First-principles data

Crystal  Symmetry  Functional  Result  lab value
WCr3B2  Fmm2, orthorhombic  r2SCAN  energy above hull 106 meV/atom; cohesive energy 5.33 eV/atom; states at Fermi level 0.73 per eV per atom; unenhanced Sommerfeld coefficient 10.26 mJ/(mol K²); density 9.81 g/cm³; formation energy with spin-orbit coupling -0.186 eV/atom  -
La6Ge2SbSe3  C2/m  r2SCAN+rVV10  energy above hull 17 meV/atom; cohesive energy 5.46 eV/atom; states at Fermi level 0.22 per eV per atom; unenhanced Sommerfeld coefficient 6.2 mJ/(mol K²); density 6.10 g/cm³; formation energy with spin-orbit coupling -1.764 eV/atom  -
Ti2SnP  P63/mmc, hexagonal  PBEsol+DMFT  electronic heat capacity coefficient γ 12.252 mJ/(mol K²)  -
ZrTiAs  I4/mmm, tetragonal  PBEsol+DMFT  electronic heat capacity coefficient γ 4.476 mJ/(mol K²)  -
τ-boride Ti3Ni20B6  -  r2SCAN  vibrational entropy (50 K) 23 J/(mol K); vibrational entropy (100 K) 142 J/(mol K); vibrational entropy (200 K) 426 J/(mol K); vibrational entropy (298 K) 652 J/(mol K); vibrational entropy (600 K) 1114 J/(mol K); vibrational entropy (1000 K) 1473 J/(mol K)  -
CaY3Al2  Pmma  r2SCAN  energy above hull 28 meV/atom; cohesive energy 3.91 eV/atom; states at Fermi level 0.64 per eV per atom; unenhanced Sommerfeld coefficient 9.00 mJ/(mol K²); density 3.69 g/cm³  -
CuSeO3  P21/c  r2SCAN+rVV10  isochoric heat capacity (50 K) 17.5 J/(mol K); isochoric heat capacity (100 K) 43.5 J/(mol K); isochoric heat capacity (200 K) 77.0 J/(mol K); isochoric heat capacity (298 K) 95.5 J/(mol K); isochoric heat capacity (600 K) 115.0 J/(mol K); isochoric heat capacity (1000 K) 121.0 J/(mol K)  CuSeO3 (orthorhombic, Pbca): heat capacity 97.8 J/(mol K) (298 K)
rock-salt RbI  Fm-3m, cubic  PET-OMAD-S (machine-learned potential)  mean linear thermal expansion coefficient at 300 K 44.64 10⁻⁶/K; mean Grüneisen parameter at 300 K 1.702; heat capacity at constant pressure at 300 K 52.96 J/(mol K); entropy at 298.15 K 120.54 J/(mol K)  linear thermal expansion coefficient 39.2 10⁻⁶/K (283 K), Grüneisen parameter 1.487 (rock salt, single crystal, 295 K), heat capacity 53.2 J/(mol K) (298 K), standard entropy 28.21 cal/(mol K) (298 K)